Simulation summary

WC predicts that rhombohedral InScZnO4 (space group R3m, #160) ((0001) biaxial strain, ε = -2%) has a calculated smallest direct gap of 1.900 eV. SCAN+rVV10 predicts that a 2D sheet of ordered SnSe0.75Te0.25 (in-plane εxx = εyy = +1.5%) has a calculated smallest direct gap of 1.287 eV. HSE03 gives tetragonal RuIn3 (space group P42/mnm, #136) a calculated smallest direct gap of 0.946 eV. r²SCAN gives rhombohedral GaIn3AlN5 (space group R3m, #160) a calculated smallest direct gap of 0.444 eV. BLYP gives monoclinic Sc2Hf2O7 (space group C2/m, #12) a calculated smallest direct gap of 4.443 eV. HISS predicts that a (010) slab of monoclinic Rb2Li2PbO4 (space group C2/m, #12) (t_film = 3.4 Å) has a calculated smallest direct gap of 3.798 eV. DD-r2SCANH predicts that half-Heusler TiPtGe (space group F-43m) (+2.4% shear strain between [001] and [110]) has a calculated smallest direct gap of 2.269 eV. WC gives GeSi2 (space group P3m1) a calculated smallest direct gap of 1.134 eV. r²SCAN predicts that Gd2S3-type Y2O3 (space group Pnma) (-3% uniaxial strain along [010], other dimensions held) has a calculated smallest direct gap of 3.238 eV. Measurements on unstrained Y2O3 (Ia-3) find a band gap of 5.5 eV. evGW0@r2SCAN predicts that a (111) slab of cubic K2Pt (space group Fm-3m, #225) (t_film = 8.6 Å) has a calculated smallest direct gap of 3.075 eV. HISS predicts that CH4N2O (space group P21212) (at 0.5 GPa) has a calculated smallest direct gap of 7.979 eV and a hole effective mass (harmonic mean over directions) of 3.093 m_0. HSE06 gives cubic Rb2CsRhF6 (space group Fm-3m, #225) a calculated smallest direct gap of 4.818 eV. optB88-vdW predicts that C2H6Hg (space group P21/c) (on the lattice of C2H6Zn) has a calculated smallest direct gap of 4.183 eV. HSE03 predicts that W2S3Se (space group Pc) has a calculated smallest direct gap of 2.042 eV. rVV10 gives triclinic SbI3Br2Cl6 (space group P-1, #2) (at 3 GPa) a calculated smallest direct gap of 0.455 eV. HSE06 gives orthorhombic CdPbGeO4 (space group Pmc21, #26) (ε_biax = +1.6% in the (100) plane, all other strains zero) (remark: doubtful) a calculated smallest direct gap of 0.259 eV.